Simulation summary

Within PBEsol, orthorhombic TaNiPt in Pmmn is found to have a volume of the conventional unit cell of 171.1 Å³ and a number of formula units Z of 4.

LuAuSn in F-43m was studied in PBEsol, where its volume of the conventional unit cell (Z = 4) equals 282.0 Å³.